compound  space group  case  theory  result
CrPaSiO6  No. 163  -  r2SCAN+U  V_zz(Cr) 0.66 ×10²¹ V/m²; EFG asymmetry (Cr) 0.00; Cr NQCC (absolute value) 2.39 MHz; highest Cr NQR frequency 1.20 MHz; V_zz(Si) 0.011 ×10²¹ V/m²; EFG asymmetry (Si) 0.00
SrZrPd2  No. 123  (001) biaxial strain, ε = -1%  hybrid DFT (HSE06)  mean atomic volume 21.9 Å³ per atom